Simulation summary

CrSc₂ZnO₆ [#1]; r²SCAN+U; density: 4.59 g/cm^3; ΔE vs. competing phases: 71 meV/atom
CdO [#156]; r2SCAN meta-GGA; density: 6.455 g/cm^3; ⟨dNN⟩: 2.204 Å; length of lattice vector a: 3.618 Å; c-axis lattice parameter: 14.57 Å; ⟨d⟩ from the Cd site to its 4 NNs: 2.206 Å; vs experiment: CdO (rock-salt, Fm-3m): density = 8.15 g/cm³
SnPtY [#216]; DFT (PBEsol); density: 9.45 g/cm^3; DOS at EF: 1.09 per eV per atom
ordered Zn₀.₅Cd₀.₅S₀.₂₅Se₀.₂₅Te₀.₅ [#42]; HSE06 hybrid DFT; density: 5.356 g/cm^3; ⟨dNN⟩: 2.525 Å; length of lattice vector a: 8.500 Å; b: 8.637 Å; c-axis lattice parameter: 12.19 Å; mean bond length at the Cd site for 4-fold coordination: 2.709 Å
a-Si₀.₆₁Ca₀.₃₉OxNy (N/(N+O) = 0.09); r²SCAN+rVV10 (remark: a learned potential made the glass); density: 2.736 g/cm^3; Young's modulus of elasticity: 78.279 GPa; ⟨CN_cation⟩: 4.797; bond length (mean): 2.014 Å; energy of formation: -2.973 eV per atom
ordered Cd₀.₂₅Zn₀.₇₅CN₂ [#5]; r²SCAN+rVV10; density: 3.58 g/cm^3; ΔE vs. competing phases: 28 meV/atom; crystal binding energy relative to isolated atoms: 4.82 eV per atom
ordered BaSc₂OsSn₀.₅Ge₀.₅ [#129]; r2SCAN meta-GGA; density: 6.73 g/cm^3; ΔE vs. competing phases: 3 meV/atom; crystal binding energy relative to isolated atoms: 5.03 eV per atom; DOS at EF: 0.09 per eV per atom
ZnRh₃Hf₂ [#164]; r2SCAN meta-GGA (remark: elastically unstable); density: 12.7 g/cm^3
CdIn2SnAs3P [Cm], Cm order with 50% unlike pairs; r2SCAN meta-GGA; density: 5.358 g/cm^3; ⟨dNN⟩: 2.586 Å; length of lattice vector a: 12.14 Å; b: 8.558 Å; c-axis lattice parameter: 8.546 Å; β (conventional cell): 90.09 deg
Ga₂Ni₂YMg [#164]; r2SCAN meta-GGA; density: 6.178 g/cm^3; ⟨dNN⟩: 2.573 Å; length of lattice vector a: 4.170 Å; c-axis lattice parameter: 6.605 Å; ⟨d⟩ from the Ni site to its 7 NNs: 2.569 Å
amorphous Zr85La15 oxynitride with 30% N; r²SCAN+rVV10 (remark: a learned potential made the glass); density: 5.61 g/cm^3
Li₄H₂Te₃ [#164]; r²SCAN+D4; density: 3.30 g/cm^3; ΔE vs. competing phases: 142 meV/atom